DFT results

Task: estimate the HSE06 result for LiNbO3-type LiTaO3 (temperature: 300).
Answer: lattice part of the thermal conductivity parallel to c at room temperature (Boltzmann transport theory, HSE06 hybrid DFT) 7.28 W/m·K
Measurements on LiTaO3 (R3c) find a thermal conductivity of 4.2 W/(m K) (single crystal).

Task: estimate the r2SCAN+rVV10 result for the (101) surface of NpCl4 in I41/amd (Cl-terminated, with Cl and 2 Cl beneath).
Answer: vertical relaxation of surface chlorine (negative towards the centre of the slab) 0.59 Å

Q: What does r2SCAN give for ordered Hf0.5Zr0.5O2 in P21?
A: The highest linear electro-optical (Pockels) coefficient is 7.80 pm/V, the max. electro-optic FOM (n³r) is 81.3 pm/V and the maximum n³r/ε with ε along the applied field is 3.30 pm/V.

Task: estimate the r2SCAN result for RbTaI6 in R-3m (remark: doubtful: it relaxed to a cell whose proportions differ from the given one's by over 8%).
Answer: me* 1.17 mₑ

Task: estimate the r2SCAN with HSE06 band edges result for a Ru_Ga center in cubic GaAs.
Answer: zero-phonon line (ZPL) for electron capture at q = +1 0.79 eV, lattice reorganization energy λ (e⁻ capture, initial q = +1) 0.20 eV, mean energy of the phonons coupled to electron capture by a center of charge +1 22 meV, lower bound on the HR factor for electron capture at charge +1 9.4 and Eem (radiative e⁻ capture, initial charge +1) 0.59 eV

Task: estimate the r2SCAN result for MgNiGe2 in P4/nmm.
Answer: imaginary part of the interband dielectric function at 3 eV 17 and imaginary part of the interband dielectric function at 5 eV 10

Q: What does G0W0@r2SCAN give for ZnMnTi2O6 in R3 (start: r²SCAN)?
A: The Eg (G0W0/r2SCAN) is 3.28 eV, the smallest same-spin direct gap from G0W0 on top of r²SCAN is 3.28 eV, the CBM spin splitting (G0W0, r²SCAN starting point) is 0.00 eV and the valence band edge spin splitting (G0W0 on r2SCAN) is 0.00 eV.

Task: estimate the HSE06 result for the B_Ga–F_i complex in wurtzite GaN in P63mc (remark: B_Ga–F_i(+1) can rearrange into a lower defect; B_Ga–F_i can rearrange into a lower defect; the host may rearrange around B_Ga–F_i(+1); shallow levels aren't counted).
Answer: highest charge state in which the defect is stable 1 e